Simulation summary

We ran r2SCAN+rVV10 on monoclinic VNaP2Se6 (space group C2, No. 5) and found that its E_form is -0.6 eV/atom.
When hexagonal Al3Rh2Y (space group P6/mmm, No. 191) is calculated with r²SCAN, the E_form is -0.9 eV/atom.
We ran r²SCAN on cubic PdCo7 (space group Fm-3m, No. 225) and found that its E_form is 0.1 eV/atom.
We ran r²SCAN on monoclinic ZnIr2La4 (space group Cm, No. 8) and found that its E_form is -0.6 eV/atom.
We ran GGA-PBEsol on orthorhombic Co2MoTi3 (space group Cmmm, No. 65) and found that its E_form is -0.3 eV/atom.
When ScReNi4 (space group F-43m) is calculated with r²SCAN, the E_form is -0.1 eV/atom.
When tetragonal InAlZn4La6 (space group I4/mmm, No. 139) is calculated with r2SCAN+SOC, the E_form is -0.4 eV/atom.
When monoclinic Ti2WSiC4 (space group Pm, No. 6) is calculated with GGA-PBEsol, the E_form is 0.1 eV/atom.
We ran r²SCAN on orthorhombic Ni2La2Ge (space group Immm, No. 71) and found that its E_form is -0.5 eV/atom.
When orthorhombic Al3Cu3Co2 (space group Pmmm, No. 47) is calculated with r²SCAN (remark: doubtful), the E_form is -0.2 eV/atom.
When anti-ReO3 Cu3N is calculated with DFT-LDA, the E_form is 0.2 eV/atom. When it is measured, the formation enthalpy is 74.4 kJ/mol (D0_9, 298.15 K).
When monoclinic FePbP2O7 (space group P2_1/c, No. 14) is calculated with r2SCAN+U, the E_form is -2.2 eV/atom.